crystal; symmetry; case; theory; formation energy per atom [eV atom⁻¹]; observed
C13H15NO4Zn; P-1; -; r2SCAN+rVV10; -0.3; -
Bi2PbTe2Se2; R-3m; -; r2SCAN+rVV10; -0.4; -
Al2Y7Te2; Imm2; -; r²SCAN; -0.8; -
Sc2CuS; Cmcm; -; r²SCAN; -1.2; -
SiSSe; Ibam; substitutionally disordered alloy; r2SCAN+rVV10; -0.6; -
zinc diphosphide; P63/mmc; -; BEEF-vdW; 0.2; ZnP2 (phase not stated): formation enthalpy = -24.3 kcal/mol (298 K)
ThCs2I6; Fm-3m; -; PET-MAD-S 1.6 (machine-learned potential); -1.8; -
Ga2Ir3B; Pmm2; -; r²SCAN; -0.4; -